BaCaC2O6 (P2_1/m, monoclinic), at a temperature of 300 K by r2SCAN => κph with boundary scattering for 100 nm grains 1.2 W/(m K), isochoric volumetric heat capacity 2.02 MJ/(m³ K)
RbAu(SeO4)2 (C2/m), at 300 K by r2SCAN => κph with boundary scattering for 100 nm grains 1.1 W/(m K), isochoric volumetric heat capacity 1.96 MJ/(m³ K)
NZP-type KHf2P3O12, at a temperature of 300 K by r2SCAN => κph with boundary scattering for 100 nm grains 1.1 W/(m K), isochoric volumetric heat capacity 1.91 MJ/(m³ K)